Within r2SCANh, PbLa2TiO6 (R-3, No. 148) is found to have a volume of the conventional unit cell (hexagonal axes) of 445.8 Å³ and a number of atoms in the cell of 30.
Within HSE, Mn3Rh (Pm-3m) is found to have a volume of the conventional unit cell (Z = 1) of 44.55 Å³.